tetragonal RbClF in I4/mmm, tetragonal by HSE06 => cell volume per atom 26 Å³ per atom
rhombohedral Rb2BaMo2O8 in R-3m, rhombohedral by r²SCAN => B0 38 GPa
monoclinic Sr2Ca(BO3)2 in C2/m, monoclinic by HSE06, with r2SCAN's spin-orbit correction => calculated photodiode band gap 5.69 eV
BaAl2TiO6 in R-3 by r²SCAN (remark: doubtful) => hole eff. mass (directional harmonic avg.) 2.064 m_0
cubic ordered Zn2Sn0.5Ge0.5O4 in F-43m, cubic by PBEsol => Poisson's ratio (Voigt–Reuss–Hill average) 0.361, longitudinal sound velocity vl (polycrystalline) 6.241 km/s, polycrystalline transverse sound velocity 2.909 km/s, θD from the mean sound velocity 438.6 K
In3GaTe4 in I-42m by r2SCAN+rVV10 => color coordinate L* 73, a* coordinate in CIELAB color space -1, CIELAB yellow-blue coordinate b* -6, C*ab 6
monoclinic ordered Ba0.5Sr0.5I2 in P21/m, monoclinic by r²SCAN => theoretical density 4.85 g/cm3, ΔE vs. competing phases 20 meV atom⁻¹, cohesive energy of the solid 3.48 eV atom⁻¹
orthorhombic Tm3B5O12 in Pmna, orthorhombic, point defect v(B), Wyckoff 8i, at 0.2 0.47 0.15 in direct coordinates by r2SCAN with HSE06 band edges (remark: 4f levels left out) => (2+/+) defect level above the top of the valence band 0.50 eV, (2+/+) defect level below the bottom of the conduction band 6.67 eV, (+/-) defect level above the top of the valence band 1.48 eV, (+/-) defect level below the bottom of the conduction band 5.68 eV, (-/2-) defect level above the top of the valence band 2.07 eV, (-/2-) defect level below the bottom of the conduction band 5.10 eV
CdZn4Se4S in Imm2, Se vacancy, site 4d at 0 0.3 0.27 by DD-RSH-CAM (remark: further charges may be stable) => (2+/0) defect level above the top of the valence band 1.85 eV, (2+/0) defect level below the bottom of the conduction band 1.05 eV
NbSn in Pnma by r²SCAN => shear modulus 38 GPa, Young modulus 103 GPa
orthorhombic HfWSi in Pnma, orthorhombic by r2SCAN, for the best-conducting or the mean polarisation (remark: above a zero of ε1 at 1.45 eV that is too damped to count) => Epl of the lowest plasmon mode (best-conducting or average polarization) 21.53 eV
orthorhombic Gd3Sn7 in Cmmm, orthorhombic by r²SCAN => interband imaginary permittivity ε″ at 0.5 eV 88, interband imaginary permittivity ε″ at 0.75 eV 65, interband imaginary permittivity ε″ at 1 eV 47, interband imaginary permittivity ε″ at 1.25 eV 40, interband imaginary permittivity ε″ at 1.5 eV 32, interband imaginary permittivity ε″ at 2 eV 24
tetragonal CaRhCoP2 in I-4m2, tetragonal by MS-PBEl => cell volume per atom 15 Å³ per atom
Pu3Br3Cl4 in I-43d by r2SCAN+U => cell volume per atom 28 Å³ per atom
tetragonal BaIr2As2 in I4/mmm, tetragonal by r²SCAN => intrinsic resistivity at 300 K 51 micro-ohm cm
RuAg3Co2 in P3m1 by LDA (remark: doubtful: it includes the strain energy of another functional's geometry) => E_form 0.3 eV atom⁻¹